First-principles data

Q: What does PBEsol give for half-Heusler NiSbZn?
A: The net moment per formula unit is 0.00 μB.